Computed values

| compound | space group | theory | remark | result |
|---|---|---|---|---|
| monoclinic Li3Ce2AgS6 | C2/m | r2SCAN shifted to the HSE06 gap | - | calculated onset above band gap 0.13 eV; onset of direct absorption at 10 per μm 1.62 eV; direct absorption at 589 nm 38 per μm; efficiency of an ideal solar cell 0.5 μm thick by direct absorption 29.4 % |
| KCuSc2S4 | Cmcm | r2SCAN shifted to the HSE06 gap | - | calculated onset above band gap 0.42 eV; onset of direct absorption at 10 per μm 3.04 eV; direct absorption at 589 nm 1.4 per μm; efficiency of an ideal solar cell 0.5 μm thick by direct absorption 16.2 % |
| Cu6Zn3As4S12 | P1 | r2SCAN shifted to the HSE06 gap | - | calculated onset above band gap 0.04 eV; onset of direct absorption at 10 per μm 2.03 eV; direct absorption at 589 nm 9.5 per μm; efficiency of an ideal solar cell 0.5 μm thick by direct absorption 27.1 % |
| monoclinic K3Pb2US6 | C2/m | r2SCAN+rVV10 shifted to the HSE06 gap | - | calculated onset above band gap 0.40 eV; onset of direct absorption at 10 per μm 3.13 eV; direct absorption at 589 nm 0.00 per μm; efficiency of an ideal solar cell 0.5 μm thick by direct absorption 9.0 % |
| monoclinic MnAlBr6 | C2/m | r2SCAN+U+rVV10 shifted to the HSE06 gap | - | calculated onset above band gap 0.10 eV; onset of direct absorption at 10 per μm 1.75 eV; direct absorption at 589 nm 8.7 per μm; efficiency of an ideal solar cell 0.5 μm thick by direct absorption 29.1 % |
| Ag2TcBr6 | R-3 | r2SCAN+rVV10 shifted to the HSE06 gap | - | calculated onset above band gap 0.07 eV; onset of direct absorption at 10 per μm 2.26 eV; direct absorption at 589 nm 0.89 per μm; efficiency of an ideal solar cell 0.5 μm thick by direct absorption 19.7 % |
| rhombohedral TlBi2CrO6 | R3 | r2SCAN+U shifted to the HSE06 gap | - | calculated onset above band gap 0.33 eV; onset of direct absorption at 10 per μm 3.47 eV; direct absorption at 589 nm 0.00 per μm; efficiency of an ideal solar cell 0.5 μm thick by direct absorption 10.5 % |
| ReClF3 | P-1 | r2SCAN+rVV10 shifted to the HSE06 gap | - | calculated onset above band gap 0.03 eV; onset of direct absorption at 10 per μm 3.99 eV; direct absorption at 589 nm 0.00 per μm; efficiency of an ideal solar cell 0.5 μm thick by direct absorption 8.8 % |
| orthorhombic CsCuS | Pnma | r2SCAN+rVV10 shifted to the HSE06 gap | - | calculated onset above band gap 0.00 eV; onset of direct absorption at 10 per μm 2.94 eV; direct absorption at 589 nm 0.00 per μm; efficiency of an ideal solar cell 0.5 μm thick by direct absorption 11.6 % |
| triclinic SrCuF6 | P-1 | r2SCAN shifted to the HSE06 gap | - | calculated onset above band gap 0.10 eV; onset of direct absorption at 10 per μm 2.02 eV; direct absorption at 589 nm 12 per μm; efficiency of an ideal solar cell 0.5 μm thick by direct absorption 19.7 % |
| orthorhombic RbLiSm2S4 | Cmcm | r2SCAN+rVV10 shifted to the HSE06 gap | 4f levels left out | calculated onset above band gap 0.43 eV; onset of direct absorption at 10 per μm 3.54 eV; direct absorption at 589 nm 0.00 per μm; efficiency of an ideal solar cell 0.5 μm thick by direct absorption 3.4 % |
| monoclinic CaW2O6 | C2/m | r2SCAN+U shifted to the HSE06 gap | - | calculated onset above band gap 0.07 eV; onset of direct absorption at 10 per μm 2.03 eV; direct absorption at 589 nm 12 per μm; efficiency of an ideal solar cell 0.5 μm thick by direct absorption 23.5 % |
| trigonal W2MoSe4S2 | P3m1 | r2SCAN+rVV10 shifted to the HSE06 gap | - | calculated onset above band gap 1.01 eV; onset of direct absorption at 10 per μm 2.16 eV; direct absorption at 589 nm 8.1 per μm; efficiency of an ideal solar cell 0.5 μm thick by direct absorption 8.7 % |
| trigonal Ca2SnS3 | P-3m1 | r2SCAN shifted to the HSE06 gap | - | calculated onset above band gap 0.42 eV; onset of direct absorption at 10 per μm 3.44 eV; direct absorption at 589 nm 0.00 per μm; efficiency of an ideal solar cell 0.5 μm thick by direct absorption 10.3 % |
| Li4MnV3O8 | C2/m | r2SCAN+U shifted to the HSE06 gap | - | calculated onset above band gap 0.58 eV; onset of direct absorption at 10 per μm 2.84 eV; direct absorption at 589 nm 0.00 per μm; efficiency of an ideal solar cell 0.5 μm thick by direct absorption 7.1 % |
| orthorhombic Ca4BiSbS | Cmcm | r2SCAN+rVV10 shifted to the HSE06 gap | - | calculated onset above band gap 0.37 eV; onset of direct absorption at 10 per μm 2.02 eV; direct absorption at 589 nm 13 per μm; efficiency of an ideal solar cell 0.5 μm thick by direct absorption 21.3 % |
| glaserite-type Rb3NaRu2O8 | - | r2SCAN shifted to the HSE06 gap | - | calculated onset above band gap 0.05 eV; onset of direct absorption at 10 per μm 2.82 eV; direct absorption at 589 nm 0.00 per μm; efficiency of an ideal solar cell 0.5 μm thick by direct absorption 7.7 % |
| tetragonal Li2TlAsS4 | I-42m | r2SCAN shifted to the HSE06 gap | - | calculated onset above band gap 0.21 eV; onset of direct absorption at 10 per μm 3.75 eV; direct absorption at 589 nm 0.00 per μm; efficiency of an ideal solar cell 0.5 μm thick by direct absorption 11.9 % |
| orthorhombic Ba2MgBi2 | Ibam | r2SCAN+rVV10 shifted to the HSE06 gap | - | calculated onset above band gap 0.12 eV; onset of direct absorption at 10 per μm 1.83 eV; direct absorption at 589 nm 19 per μm; efficiency of an ideal solar cell 0.5 μm thick by direct absorption 28.8 % |
| orthorhombic Cs3TlTe4 | Immm | r2SCAN+rVV10 shifted to the HSE06 gap | - | calculated onset above band gap 0.20 eV; onset of direct absorption at 10 per μm 1.90 eV; efficiency of an ideal solar cell 0.5 μm thick by direct absorption 16.1 % |
| orthorhombic Gd3RuO7 | Cmcm | r2SCAN shifted to the HSE06 gap | - | calculated onset above band gap 0.07 eV; onset of direct absorption at 10 per μm 2.83 eV; direct absorption at 589 nm 0.00 per μm; efficiency of an ideal solar cell 0.5 μm thick by direct absorption 13.6 % |
| tetragonal MgNbMoO6 | P42nm | r2SCAN+U shifted to the HSE06 gap | - | calculated onset above band gap 0.30 eV; onset of direct absorption at 10 per μm 3.24 eV; direct absorption at 589 nm 2.6 per μm; efficiency of an ideal solar cell 0.5 μm thick by direct absorption 18.2 % |
| monoclinic SbAs3Te6 | P21/m | r2SCAN+rVV10 shifted to the HSE06 gap | - | calculated onset above band gap 0.16 eV; onset of direct absorption at 10 per μm 1.17 eV; direct absorption at 589 nm 72 per μm; efficiency of an ideal solar cell 0.5 μm thick by direct absorption 19.4 % |
| CsAuNpS3 | Cmcm | r2SCAN+rVV10 shifted to the HSE06 gap | - | calculated onset above band gap 0.11 eV; onset of direct absorption at 10 per μm 2.25 eV; direct absorption at 589 nm 2.6 per μm; efficiency of an ideal solar cell 0.5 μm thick by direct absorption 21.5 % |